When SrNiO$_3$ [P6$_3$/mmc] is calculated with r2SCAN+U, the volume of the conventional unit cell is 226.8 Å³ and the number of atoms in the cell is 20.
When InPSTe$_2$ [Imm2] is calculated with DFT (PBEsol), the volume of the conventional unit cell is 508.2 Å³ and the number of atoms in the cell is 20.
When CoNiSi$_4$ [P4/mmm] is calculated with GFN1-xTB (tight binding), the volume of the conventional unit cell (Z = 1) is 84.96 Å³.
We ran DFT (r2SCAN) on VMoN$_2$ [P-6m2] and found that its volume of the conventional unit cell is 74.25 Å³ and its number of atoms in the cell is 8.